DFT results

Au1 Lu1 S1 Se1 in C2/m, monoclinic
functional: N12-SX
calculated energy gap: 1.76 eV

Br1 Cl2 Cs5 O1 in Immm, orthorhombic
functional: HSE06
calculated energy gap: 1.95 eV

Gd2 Pt1 in Pnma, orthorhombic
functional: r2SCAN
calculated energy gap: 0.00 eV

S2 Se1 Te3 Zn6 in P1, triclinic, at 1 GPa
functional: HSE06
calculated energy gap: 2.23 eV

C2 Hf3 S2 Sc1 in P3m1, trigonal
functional: HSE06
calculated energy gap: 0.00 eV

Cl6 Er1 K2 Na1 in P2$_1$/c, monoclinic
functional: r2SCAN+rVV10
remark: 4f levels left out
calculated energy gap: 6.18 eV

MgTe (magnesium telluride) in R$\bar{3}$m, rhombohedral
functional: HSE06
calculated energy gap: 3.27 eV
measured: MgTe (phase not stated): band gap = 3.49 eV

As2 Ca1 Co2 in I4/mmm, tetragonal
functional: PBEsol
calculated energy gap: 0.00 eV

Rh2CoSe6 in C2/m
functional: AM05
calculated energy gap: 0.00 eV

Sr$_3$Ni$_2$CmO$_8$ in Amm2, orthorhombic
functional: HSE06
calculated energy gap: 0.00 eV

Al6 Ga2 Mn1 in P$\bar{6}$2m, hexagonal, -2% uniaxial strain along [0001]
functional: HSE06
calculated energy gap: 0.00 eV

hexagonal Co2Ge in P63/mmc
functional: BEEF-vdW
calculated energy gap: 0.00 eV
measured: band gap = 0 eV (hexagonal, metallic, no gap)

Fe1 Ge2 Rh4 in R$\bar{3}$m, rhombohedral
functional: r2SCAN
calculated energy gap: 0.00 eV

Rb3Ce3ZrSe8 in R-3m
functional: HSE06
calculated energy gap: 2.42 eV

C$_8$H$_6$N$_2$O$_2$Te$_4$ in P$\bar{1}$, triclinic
functional: HSEsol
calculated energy gap: 0.00 eV

Cd1 Sb2 Sr2 in Cmc2$_1$, orthorhombic
functional: HSE06
calculated energy gap: 1.18 eV

Ag4 As1 Ba2 Ca2 P3 in Cm, monoclinic
functional: evGW0@r2SCAN
calculated energy gap: 0.26 eV

Al3 Ca2 H3 O8 in Cmce, orthorhombic
functional: HSE06
calculated energy gap: 6.34 eV

Ca1 O6 Sn1 Ti2 in Amm2, orthorhombic
functional: HSE06
calculated energy gap: 2.87 eV

La2Be2SiO7 in P-421m
functional: HSE06
calculated energy gap: 6.57 eV

V12Rh3Pt in Pmmm
functional: r2SCAN
calculated energy gap: 0.00 eV

Au1 Ba4 Bi2 Cu1 in P4/mmm, tetragonal
functional: PBEsol
remark: doubtful: the gap is so narrow that the bands may be crossed or inverted
calculated energy gap: 0.13 eV

Mg1 Ti1 in Cmme, orthorhombic
functional: PBEsol
calculated energy gap: 0.00 eV

CdI2-type SiS2 in P-3m1, +0.5% uniaxial strain along [11-20]
functional: PBEsol+D3
calculated energy gap: 1.33 eV